[r2SCAN] In5Al in I4/mcm: cohesive energy = 2.54 eV/atom, states at Fermi level = 0.44 per eV per atom, unenhanced Sommerfeld coefficient = 6.24 mJ/(mol K²), density = 6.52 g/cm³
[r2SCAN] Zr₂NiSn in P2₁/m, no. 11: energy above hull = 141 meV/atom, cohesive energy = 5.30 eV/atom, states at Fermi level = 0.72 per eV per atom, unenhanced Sommerfeld coefficient = 6.80 mJ/(mol K²), density = 7.45 g/cm³, formation energy with spin-orbit coupling = -0.477 eV/atom